Simulation summary

| Formula | Space group | Case | Functional | Remark | Formation energy [eV per atom] |
|---|---|---|---|---|---|
| Ra3Co2H12 | P-3m1 | - | DFT-r2SCAN | - | -0.44 |
| MoGeO2 | R-3m | - | RPA@r²SCAN | - | -1.22 |
| DyFeB | P4/nmm | - | r²SCAN+rVV10 | - | -0.34 |
| Ga2AlTe3 | C2/m | - | DFT (LDA) | doubtful: it includes the strain energy of another functional's geometry | -0.31 |
| ordered LiMg0.5Zn0.5 | Fm-3m | - | PET-OMAD-S (machine-learned potential) | - | -0.09 |
| Ca2La2Co | P4/mmm | - | DFT-r2SCAN | - | 0.03 |
| La7Fe2Bi3 | Cmmm | - | r²SCAN+rVV10 | - | -0.54 |
| CsVPS5 | P-1 | - | r²SCAN+rVV10 | - | -0.93 |
| Ti2TaZn2 | I4/mmm | - | DFT-r2SCAN | - | -0.10 |
| Li2CdGeS3Se | Cm | - | DFT-HSE06 | - | -0.94 |
| Ca3ZrSi2O9 | P21/c | - | DFT-r2SCAN | - | -3.40 |
| In2UI8 | C2/m | - | r²SCAN+rVV10 | - | -0.75 |
| LiLaSbH | P4/nmm | - | DFT-r2SCAN | - | -1.04 |
| Mg5CdS3Se3 | Pmm2 | - | PET-OMat-S (machine-learned potential) | - | -1.17 |
| CaIrZn2 | Cmcm | - | DFT-r2SCAN | - | -0.39 |
| Cu8LiZn5 | C2/m | - | PET-MAD-S 1.6 (machine-learned potential) | - | -0.12 |
| Tl2Ca3I8 | R-3m | - | r²SCAN+rVV10 | - | -1.48 |
| Sc6GeSb2Se3 | C2/m | - | DFT-r2SCAN | - | -1.45 |
| Ti3C | Immm | - | DFT-r2SCAN | - | -0.48 |
| AuGa2 | Fm-3m | - | r²SCAN+D3 | - | -0.21 |
| KGaTe | Imma | - | DFT-HSE06 | - | -0.67 |
| Zr8Co2IrPt | P422 | (1+1) SL | optB88-vdW | doubtful: it includes the strain energy of another functional's geometry | -0.53 |
| ThB2C | R-3m | - | r²SCAN+rVV10 | - | -0.60 |
| RuSF2 | P21 | - | r²SCAN+rVV10 | - | -1.46 |
| C15 TaV2 | Fd-3m | - | DFT-HSE06 | doubtful: it includes the strain energy of another functional's geometry | -0.17 |
| hexagonal MnNiGe | - | - | DFT-r2SCAN | - | -0.29 |
| SrCa2Au3 | P4/mmm | - | PET-OMAD-S (machine-learned potential) | - | -0.72 |
| Ti4NbGe3 | I4/mcm | - | DFT-r2SCAN | - | -0.68 |
| AuRh(SO4)2 | C2/m | - | DFT-r2SCAN | - | -1.01 |
| InV2Cl6 | P-31m | - | r²SCAN+U+rVV10 | - | -1.42 |
| Ba3Ta2O8 | R-3m | - | r²SCAN+D3(BJ)-ATM | - | -3.26 |
| RaGaAlO4 | P321 | - | DFT-r2SCAN | - | -2.84 |